Simulation summary

K3Pt6AuB2 (space group R-3m) / r2SCAN / magnetic moment per formula unit: 0.00 μB
Rb2FeF5 (space group P4/mmm, No. 123) / LDA / magnetic moment per formula unit: 0.00 μB
Zr2SnMoTe8 (space group P2/m, No. 10) / rVV10 (remark: not the ground state) / magnetic moment per formula unit: 0.86 μB
RhPt3Al3Si (space group R3, No. 146) / r2SCAN / magnetic moment per formula unit: 0.00 μB
V2Zn3 (space group P-1, No. 2) / r2SCAN (remark: another spin order may be lower) / magnetic moment per formula unit: 1.11 μB
EuGa2Se4 (space group Fddd, No. 70) / RPBE / magnetic moment per formula unit: 0.00 μB
BaAu3Ge (space group P4mm, No. 99) / r2SCAN / magnetic moment per formula unit: 0.00 μB
NdSeF (space group P4/nmm, No. 129) / r²SCAN0 (remark: other calculations of this phase find no net moment) / magnetic moment per formula unit: 3.0 μB
YbCuSb2 (space group P4/nmm, No. 129) / r2SCAN / magnetic moment per formula unit: 0.00 μB
lithium metatitanate (space group Pmmn, No. 59) / HSE06 / magnetic moment per formula unit: 0.00 μB
cesium tetraiodoferrate(III) (space group I41/a, No. 88) / r²SCAN+U+rVV10 / magnetic moment per formula unit: 0.00 μB
Cs4NiSn4 (space group C2/c, No. 15) / r2SCAN / magnetic moment per formula unit: 0.00 μB
InVO4 (space group Cmcm) / r²SCAN+rVV10 / magnetic moment per formula unit: 0.00 μB
PNTe (space group Pca21, No. 29) / r²SCAN+rVV10 / magnetic moment per formula unit: 0.00 μB
NaInTe2 (space group Ibam, No. 72) / r²SCAN+rVV10 / magnetic moment per formula unit: 0.00 μB
Mn2FeRuNi2Ga2 (space group P-4m2) / PBEsol (remark: another spin order may be lower) / magnetic moment per formula unit: 8.03 μB
CsLiHg2S3 (space group P2221, No. 17) / r2SCAN / magnetic moment per formula unit: 0.00 μB
Ba3Hf2O7 (space group I4/mmm) / r2SCAN / magnetic moment per formula unit: 0.00 μB
CoFeBrCl4 (space group C2/m, No. 12) / r²SCAN+U+rVV10 / magnetic moment per formula unit: 0.00 μB
NaAgP2S6 (space group C2, No. 5) / HSE06 / magnetic moment per formula unit: 0.00 μB
Zr3AlN (space group Cmcm, No. 63) / PBEsol / magnetic moment per formula unit: 0.00 μB
LaY2O4 (space group Cmcm, No. 63) / r2SCAN / magnetic moment per formula unit: 0.00 μB
SrSCl (space group Immm, No. 71) / r²SCAN+U / magnetic moment per formula unit: 0.00 μB
LuNiB2 (space group Pnma, No. 62) / PBE / magnetic moment per formula unit: 0.00 μB
Sr4GeAs4 (space group P-43n) / r²SCAN+rVV10 / magnetic moment per formula unit: 0.00 μB
yttrium titanium tantalate (space group Pna21, No. 33) / r2SCAN / magnetic moment per formula unit: 0.00 μB
Sr2ZrRuO6 (space group P4/mmm, No. 123) / LDA (remark: doubtful; another spin order may be lower) / magnetic moment per formula unit: 1.34 μB
BaMn3O6 (space group C2, No. 5) / r2SCAN / magnetic moment per formula unit: 1.0 μB
Ni2NbO5 (space group Pbcn, No. 60) / r²SCAN+U / magnetic moment per formula unit: 0.00 μB
chromium nitride (space group I4/mmm, No. 139) / PBEsol+SOC / magnetic moment per formula unit: 0.00 μB
InSBr (space group Pmmn) / r²SCAN+rVV10 / magnetic moment per formula unit: 0.00 μB
Nb3SbTe3 (space group P63/m, No. 176) / r²SCAN+rVV10 / magnetic moment per formula unit: 0.00 μB